DFT results

Formula	Symmetry	Theory	Remark	Result
brannerite-type ZnV2O6	-	r²SCAN	-	energy gain on self-trapping of an excess electron 0.42 eV; depth of the electron polaron state below the conduction band minimum 1.14 eV; barrier height E_hop for site-to-site electron hopping 0.13 eV
NaNbB2O6	Cc	r²SCAN	-	energy gain on self-trapping of an excess electron 0.71 eV; depth of the electron polaron state below the conduction band minimum 1.76 eV; energy level below the CBM of an electron self-trapped on Nb 1.76 eV
Sr2BiInO6	R-3	r²SCAN	no self-trapped carrier was found	energy gain on self-trapping of an excess electron 0.00 eV